First-principles data

B2ClK3O10Si3 [P1]; r2SCAN; volume of the unit cell (Z = 1) 260.7 Å³; volume per atom 13.72 Å³
BeHgZn2S4 [R3m]; r²SCAN+rVV10; conventional cell volume (hexagonal axes, 24 atoms) 466.5 Å³
half-Heusler RhSnTa; HSE06; unit cell volume (12 atoms) 230.9 Å³
Fe2O7Si2 [C2/m]; r²SCAN+U; unit cell volume 235.6 Å³; number of atoms in the cell 22
Li2O6SnTe [R3]; r2SCAN; unit cell volume (hexagonal axes, Z = 3) 309.6 Å³
C12H12F12 [P-1]; LDA; conventional cell volume (Z = 1) 308.4 Å³
HgTe5Zn4 [Imm2]; Stillinger-Weber (force field); unit cell volume 587.6 Å³; number of formula units Z 2
Co4NiPdY6 [I4/mmm]; PBEsol; volume of the conventional unit cell (24 atoms) 444.9 Å³
In4N7Y3 [C2/m]; r2SCAN; cell volume V (Z = 2) 378.5 Å³
LiSbO2 [P4mm]; PBE+D3(BJ); unit cell volume 55.45 Å³; number of atoms in the cell 4
K2N6TaZr [Fm-3m]; r2SCAN; volume of the unit cell 601.2 Å³; number of atoms in the cell 40; volume per atom 15.03 Å³
CrN2Rb [Fd-3m]; PBEsol; conventional cell volume 520.6 Å³; number of formula units Z 8
AgO6WZn2 [P2_1/c]; r2SCAN; unit cell volume 226.4 Å³; number of atoms in the cell 20
Ca7Hf12O32Sr [Cm]; r2SCAN; cell volume (104 atoms) 1478 Å³
B3Ni4 [Pnma]; PBEsol; unit cell volume 228.2 Å³; number of formula units Z 4
CuAu-type BiNa; optB88-vdW; cell volume V 57.95 Å³; number of formula units Z 1; volume per atom 28.98 Å³